First-principles data

## stannite Cu2CdGeTe4, +1.6% axial strain in the [001] direction
r2SCAN results
energy relative to the unstrained cell: 0.874 meV/atom
uniaxial stress, positive in tension: 0.621 GPa

## GdIn (P4/mmm)
r2SCAN results
absorption of a small sphere in water (400 to 700 nm): 16 μm²/μm³
absorption of a small sphere in water (700 to 1350 nm): 6.8 μm²/μm³

## RbKF2 (R-3m)
r2SCAN results
distance to the next valence band: 0.00 eV

## Rb2AcTa2O7 (I4/mmm)
r2SCAN results
daylight through a 10 nm film: 97 %
width of hyperbolic range: 1.15 eV
mean interband ε2 from 800 to 2500 nm: 0.92

## hexagonal Cd(0001)/tetragonal Zr3GeO8(101)
r2SCAN+rVV10 with HSE06 band edges results
remark: this method failed a lab check: a barrier's change between two metals on one substrate
electron barrier: 1.80 eV
hole barrier: 3.91 eV

## Bi4In2S9 (P-3c1), temperature: 300 K
r2SCAN+rVV10 results
lattice thermal conductivity (a): 1.2 W/(m K)
lattice thermal conductivity (b): 1.2 W/(m K)
lattice thermal conductivity (c): 1.4 W/(m K)

## CoPt4Zn (P4/mmm)
AM05 results
magnetic moment: 0.45 μB per atom

## Ta4Nb2Mo3W3 (R-3m), 2 + 2 superlattice
r2SCAN+SOC results
remark: doubtful: it includes the strain energy of another functional's geometry
formation energy: 0.04 eV per atom

## Tl3Cu3Ta2S8 (C2), Ta on Cu's site, site 4c at 0.13 0.25 0.68
r2SCAN+rVV10 with HSE06 band edges results
transition level above valence band (0/-1): 2.36 eV
transition level below conduction band (0/-1): 0.26 eV

## Sc3N2 (P-3m1), (0001) biaxial strain, ε∥ = +1.5%, ε⊥ = 0
HSE06 results
lowest optical phonon at the zone centre (negative if imaginary): 149.7 cm⁻¹

## Cs2VTeSe2 (C2/m)
r2SCAN+rVV10 results
electrons per atom (filled shells, Te 5p): 4.8
band centre from the valence band top (filled shells, Te 5p): -1.51 eV
electrons per atom (filled shells, Se 4p): 4.8
band centre from the valence band top (filled shells, Se 4p): -2.45 eV

## Ag5BS4 (Pmmn), temperature: 300 K
r2SCAN results
lattice thermal conductivity (a): 0.86 W/(m K)
lattice thermal conductivity (b): 0.60 W/(m K)
lattice thermal conductivity (c): 0.59 W/(m K)

## Ca3CdNb2O9 (P-3m1)
HSE06+BSE results
binding energy of the lowest direct exciton: 0.703 eV
refractive index at 589 nm with excitons: 2.103

## Ag2Zn(CO3)2 (R-3)
r2SCAN results
vibrational free energy (50 K): 88 meV/atom
vibrational free energy (100 K): 85 meV/atom
vibrational free energy (200 K): 72 meV/atom
vibrational free energy (298 K): 52 meV/atom
vibrational free energy (600 K): -43 meV/atom
vibrational free energy (1000 K): -220 meV/atom

## IrPt, slab model of the (001) surface, ca. 8 Å thick
r2SCAN results
work function: 5.73 eV

## Co2NpCl8 (C2/c)
r2SCAN+U+rVV10 results
other spins edge below the valence band top: 0.14 eV
other spins edge above the conduction band bottom: 0.97 eV